Calculated properties

Task: estimate the r²SCAN+rVV10 result for RbGeBr2F in P21/m.
Answer: quadrupole coupling size (Ge) 69.3 MHz, highest NQR line (Ge) 11.5 MHz, field gradient Vzz (Br) 23.9 ×10²¹ V/m², field gradient's asymmetry (Br) 0.21, quadrupole coupling size (Br) 178 MHz and highest NQR line (Br) 89.7 MHz

Q: What does rev-vdW-DF2 give for InTaSe4 in P2/c?
A: The density of states within about 0.4 eV of the Fermi level is 0.218 states/eV per atom.

Task: estimate the r2SCAN result for CoPtZnAl in F-43m.
Answer: reflectance (450 nm) 53 %, reflectance (550 nm) 66 %, reflectance (633 nm) 68 % and reflectance (650 nm) 68 %

Task: estimate the HSE06 result for Mg2CaP2O8 in P-3 (constrained to the SrMg2P2O8 lattice).
Answer: calculated band gap 6.53 eV

Task: estimate the r²SCAN+rVV10 result for Pr2LiRbS4 in Cmcm.
Answer: energy of formation -2.09 eV per atom

Q: What does HSE06 give for the (001) surface of Y3MoO7 in C2221 (ending in 2 O over YMo, from the bulk band edges)?
A: The surface electron affinity is 3.69 eV.

Task: estimate the BLYP result for Ag2MgSiSSe3 in Cm (remark: doubtful).
Answer: hole mass (harmonic mean over directions) 0.837 m_e

Q: What does r²SCAN+rVV10 give for RhSeBr in C2/m?
A: The electron mass within layers is 0.38 m_e, the electron density of states mass is 0.78 m_e, the effective density of conduction states at 300 K is 1.7e+19 per cm³, the distance to the next conduction band is 0.40 eV, the hole mass is 1.4 m_e and the hole mass within layers is 1.4 m_e.